- Cs4 S14 Ti3 (space group C2/c, No. 15): r2SCAN+rVV10 shifted to the HSE06 gap calculated onset above band gap 0.00 eV, onset of direct absorption at 10 per μm 2.36 eV, direct absorption at 589 nm 0.00 per μm, efficiency of an ideal solar cell 0.5 μm thick by direct absorption 16.6 %
- AgCu8 (space group P-31m), +1% uniaxial strain along [1-100], other dimensions held: EAM (force field) energy relative to the unstrained cell 0.837 meV/atom, uniaxial stress, positive in tension 2.112 GPa
- Ge1 Nb1 Rh1 (space group Pnma, No. 62): DFT (r2SCAN) volume 15.4 Å³ per atom
- Cs1 Pr1 S2 (space group R-3m, No. 166), N-for-S substitution: r2SCAN+rVV10 with HSE06 band edges (remark: further charges may be stable) zero phonon line (electron capture at charge 0) 2.02 eV